DFT results

orthorhombic Fe3NiP2 (space group Pmc21) by r2SCAN => cell volume V (12 atoms) 131.3 Å³
trigonal TiSi5C6 (space group P3m1) by GFN1-xTB (tight binding) => cell volume V (Z = 1) 135.4 Å³
TiWMn (space group I4mm) by r2SCAN => cell volume V 84.59 Å³, number of formula units Z 2
tetragonal ordered Mg0.75Zn0.25O (space group P4/mmm) by optB88-vdW => cell volume V (8 atoms) 78.00 Å³
trigonal Si2CGe (space group P3m1) by PET-OMAD-S (machine-learned potential) => cell volume V 59.93 Å³, number of formula units Z 1
MgZnO2 (space group R-3m) by PET-OMAD-S+D3(BJ) (machine-learned potential) => cell volume V (hexagonal axes) 111.9 Å³, number of formula units Z 3
trigonal Ge3SSeTe (space group P3m1) by WC => cell volume V (Z = 1) 134.2 Å³
hexagonal ReIr3 (space group P63/mmc) by OFR2 => cell volume V (Z = 2) 113.4 Å³
rhombohedral In2VBr6 (space group R3) by r2SCAN+U+rVV10 => cell volume V (hexagonal axes) 916.7 Å³, number of formula units Z 3
RbH3P2O6 (space group P-1) by r2SCAN+rVV10 => cell volume V 306.7 Å³, number of atoms in the cell 24
SnHf3O8 (space group P2) by SevenNet-l3i5 (machine-learned potential) => cell volume V (12 atoms) 149.2 Å³
tetragonal Ca2C (space group P4/mmm) by r2SCAN => cell volume V (6 atoms) 170.2 Å³
hexagonal molybdenum monocarbide (space group P63/mmc) by PBEsol => cell volume V 40.94 Å³, number of atoms in the cell 4, volume per atom 10.23 Å³
trigonal Cu2Al3 (space group P-3m1) by PBEsol => cell volume V (Z = 1) 72.48 Å³
monoclinic RbPb2Cl5 (space group P21/c) by HSE06+D3 => cell volume V (Z = 4) 876.5 Å³
trigonal BaSrReSnO6 (space group P3m1) by MACE-MPA-0 (machine-learned potential) => cell volume V 201.4 Å³, number of atoms in the cell 10
rhombohedral Mg3Cu2Se5 (space group R-3m) by r2SCAN => cell volume V (hexagonal axes, 30 atoms) 573.5 Å³, volume per atom 19.12 Å³
tetragonal Zr2Ta3N5 (space group I4/mmm) by PBEsol => cell volume V 219.7 Å³, number of formula units Z 2, volume per atom 10.99 Å³
orthorhombic NaAgFeO2 (space group Cmc21) by PBE+U => cell volume V 274.8 Å³, number of formula units Z 4
orthorhombic Co3NiSi8 (space group Pmmm) by PET-OMat-S (machine-learned potential) => cell volume V 154.2 Å³, number of atoms in the cell 12
cubic ZrRu3C (space group Pm-3m) by HSE06 => cell volume V (5 atoms) 66.25 Å³, volume per atom 13.25 Å³
tetragonal ordered Hg0.5Zn0.5SnSb2 (space group I-4) by HSEsol => cell volume V 513.1 Å³, number of atoms in the cell 16
FeO(OH) (space group Cm) by r2SCAN+U+rVV10 => cell volume V (48 atoms) 482.4 Å³
rhombohedral SnGePb3 (space group R3m) by PBEsol => cell volume V (hexagonal axes) 1081 Å³, number of atoms in the cell 30
trigonal ZnGa2GeO6 (space group P-3m1) by r2SCAN+D3(BJ)-ATM => cell volume V 110.3 Å³, number of atoms in the cell 10
orthorhombic CeRuB2 (space group Pnma) by PBE => cell volume V (16 atoms) 206.1 Å³
orthorhombic BeCdO2 (space group Pmn21) by HSE06 => cell volume V (8 atoms) 82.50 Å³
Y2ZnSnN4 (space group Pm) by LDA => cell volume V (Z = 1) 121.6 Å³, volume per atom 15.20 Å³
trigonal HfNb2VN4 (space group P3m1) by PBEsol => cell volume V 81.39 Å³, number of atoms in the cell 8
orthorhombic K2NiS2 (space group Immm) by r2SCAN => cell volume V 226.4 Å³, number of atoms in the cell 10
tetragonal ZrTaRu2 (space group P4/mmm) by PBEsol => cell volume V 64.76 Å³, number of atoms in the cell 4
hexagonal SrPt6B2 (space group P6/mmm) by SevenNet-0 (machine-learned potential) => cell volume V (Z = 1) 155.6 Å³, volume per atom 17.29 Å³